Simulation summary

Ca6Ge5N2 (space group Pmmn, orthorhombic)
functional: r2SCAN meta-GGA
energy above hull (E_hull): 10 meV/atom
cohesive energy (E_coh): 4.02 eV atom⁻¹
electronic DOS g(EF): 0.11 per eV per atom
unenhanced Sommerfeld coefficient γ: 3.4 mJ/(mol K²)
density ρ: 3.73 g/cm^3

Al5AgS8 (space group F-43m, cubic)
functional: r2SCAN meta-GGA
CV,m at 50 K: 48 J/(mol K)
CV,m at 100 K: 139 J/(mol K)
CV,m at 200 K: 256 J/(mol K)
CV,m at 298 K: 301 J/(mol K)
CV,m at 600 K: 336 J/(mol K)
CV,m at 1000 K: 344 J/(mol K)